According to MS2, SnGe4Si (Imm2) (under 4.5 GPa pressure) has a computed lowest direct bandgap of 0.413 eV.
According to r2SCAN + spin-orbit coupling, holes in ZnGaAlTe4 (zinc gallium aluminum telluride) (I-4) has a maximum power factor divided by relaxation time at 300 K of 6.6 ×10¹⁰ W/(m K² s), a maximum power factor divided by relaxation time at 600 K of 20 ×10¹⁰ W/(m K² s) and a maximum power factor divided by relaxation time at 900 K of 37 ×10¹⁰ W/(m K² s).
According to DFT (r2SCAN), GaCmO3 (Pnma) has an average electron effective mass of 0.40 m₀.
According to DFT (r2SCAN), intermetallic Rh2IrPt (R-3m) has a computed band gap of 0.00 eV.
According to r2SCAN+rVV10, amorphous As43Se57 (remark: a learned potential made the glass) has a mass per unit volume of 4.44 g/cm^3.
At the DFT (r2SCAN) level, the (11-2) BaHfP2O8 surface (C2/m) shows a surface energy σ of 0.68 J/m2.
According to r2SCAN+rVV10, C8H16FeN4Na2O4S2 (P21/c) has a rate of change of the band gap with pressure of 72.5 meV/GPa, a computed dE_g/d ln V of -1.74 eV, a computed direct-gap volume deformation potential aV of -1.74 eV and a B of 24.0 GPa.
According to DFT (r2SCAN), intermetallic Zr2Mn3Ga (R-3m) has a Zr 4d electron count per atom (filled states) of 3.2, a band center ε_4d − EF of occupied Zr states of -1.54 eV, a Mn 3d electron count per atom (filled states) of 5.6, a band center ε_3d − EF of occupied Mn states of -2.88 eV, a Ga 4s electron count per atom (filled states) of 1.3 and a band center ε_4s − EF of occupied Ga states of -7.12 eV.
At the DFT (r2SCAN) level, Ca2Hg (Pnma) shows a DOS(EF) (with SOC) of 0.79 per eV per atom.
At the r2SCAN+rVV10 level, amorphous Hf40Y23Al21Zr16 oxynitride with 7% N (remark: a learned potential made the glass; this method failed its lab check; its conductivities tend to be low) shows a thermal conductivity (Allen-Feldman, 100 K) of 0.417 W/(m·K), a thermal conductivity (Allen-Feldman, 150 K) of 0.587 W/(m·K), a thermal conductivity (Allen-Feldman, 200 K) of 0.713 W/(m·K), a thermal conductivity (Allen-Feldman, 250 K) of 0.805 W/(m·K), a thermal conductivity (Allen-Feldman, 400 K) of 0.953 W/(m·K) and a thermal conductivity (Allen-Feldman, 500 K) of 0.999 W/(m·K).
At the DFT (r2SCAN) level, TiNb6Rh2 (C2/m) shows a Drude plasma energy ħΩ_p of 4.11 eV, a Fermi velocity vF (rms) of 4.26 ×10⁵ m/s, a resistivity–mean free path product (ρλ) of 13.8 ×10⁻¹⁶ Ω m², a smallest intraband plasma frequency of 3.78 eV, a largest principal value of ωp of 4.38 eV and a product of bulk resistivity and mean free path (ρ0λ) along the optimal axis of 12.1 ×10⁻¹⁶ Ω m².
According to DFT (r2SCAN), intermetallic Rh2ZnGa (P4/mmm) (remark: metallic, and in good metals electrons carry most of the heat) has a ratio of bulk to shear moduli (K/G) of 2.18, a longitudinal sound velocity vL of 5.60 km s⁻¹, a S-wave velocity VS of 2.99 km s⁻¹, a Debye velocity of 3.34 km s⁻¹, a characteristic Debye temperature Θ of 419 K and a minimum lattice thermal conductivity κ_min of 1.1 W/(m·K).
At the DFT (PBEsol) level, V4Ti8Sr11NaN24 (P4mm) shows a computed band gap of 0.00 eV.
According to r2SCAN, against HSE06's band edges, the point defect Li(Mg) in MgZn2Se3 (magnesium zinc selenide) (Cc) has an acceptor level above the VBM of 0.42 eV and an ionisation energy of the defect's deepest level with respect to the closer band edge of 0.42 eV.
At the DFT (r2SCAN) level, La2MnCuAs2O2 (P-4m2) shows a logarithmic volume derivative of the magnetic moment of 0.28 and a B of 76.5 GPa.
At the DFT (r2SCAN) level, TaNb2Si2 (tantalum niobium silicide) (P4/mbm) shows a bulk modulus B0 of 211 GPa.
According to DFT (r2SCAN), intermetallic CaLaMg6 (Amm2) has an average volume per atom of 27.4 Å³/atom.
According to DFT (r2SCAN), L12 FePd3 (Pm-3m) has a mean density of states in a window of roughly ±0.2 eV centred on EF of 0.567 states/eV per atom, a mean carrier speed at the Fermi energy of 4.060 10⁵ m/s, a spin polarization ratio near the Fermi energy of -44.71 % and a max. atomic spin moment ms of 3.577 Bohr magnetons. Experimentally, it has an ordered moment of 2.72 μB (Cu3Au type, for Fe, ordered state).
At the r2SCAN+U level, FeGa2P3O12 (C2) shows a spontaneous polarization Ps of 0.7 μC cm⁻², an upper bound on the polarization switching barrier of 40.1 meV per atom, a polar double-well depth (upper bound) of 40.1 meV per atom and a nonpolar reference energy per atom above the polar state of 40.1 meV per atom.
At the r2SCAN + spin-orbit coupling level, holes in Li2La2Ti3O10 (lithium lanthanum titanium oxide) (I4/mmm) shows an absolute Seebeck coefficient S(T = 900 K) at doping level N = 1e+18 cm⁻³ of 861 uV/K, an absolute Seebeck coefficient S(T = 900 K) at doping level N = 1e+19 cm⁻³ of 663 uV/K, an absolute Seebeck coefficient S(T = 900 K) at doping level N = 1e+20 cm⁻³ of 465 uV/K and an absolute Seebeck coefficient S(T = 900 K) at doping level N = 1e+21 cm⁻³ of 266 uV/K.
According to DFT (r2SCAN), the (510) intermetallic Ni3Pt7 surface (C2/m) has a surface energy σ of 1.69 J/m2.
According to MACE-MPA-0+D3(BJ) (machine-learned potential), tetraarsenic triselenide (R-3m) (under 1.5 GPa pressure) has an average volume per atom of 21.7 Å³/atom.
According to r2SCAN+DMFT at 600 K with a fixed double counting, iron distannide (I4/mcm) (double counting: fixed, bands: r2scan, kelvin: 600) has a resistivity change with the assumed scattering rate scaled by 0.1 of 14 % and a κe(600 K) from paramagnetic DMFT of 10.8 W/(m·K).
According to DFT (r2SCAN), intermetallic Pd4Pt15Ag (P4/mmm) has a shortest Pd–Pt bond length of 2.78 Å, a shortest Pt–Ag bond length of 2.78 Å and a first-neighbor distance r(Pt–Pt) of 2.78 Å.